First-principles data

At the r2SCAN with HSE06 band edges level, S on P's site in ZnSnP14 [Pnma] (site 8d at 0.14 0.05 0.12, in the growth that favours it most) shows a defect formation energy at mid-gap of 0.97 eV.
According to r2SCAN+rVV10 with HSE06 band edges, Sb on Te's site in Cu2ZrTe3 [C2/m] (site 4i at 0.25 0 0.22, in the growth that favours it most) has a defect formation energy at mid-gap of 0.52 eV.
According to r2SCAN with HSE06 band edges, interstitial O in monazite-type BiPO4 [P21/c] (in the growth that favours it most) (remark: further charges may be stable) has a defect formation energy at mid-gap of 3.11 eV.
At the r2SCAN+rVV10 with HSE06 band edges level, Li on Zn's site in Cd3ZnTe4 [I-42m] (in the growth that favours it most) shows a defect formation energy at mid-gap of 0.11 eV.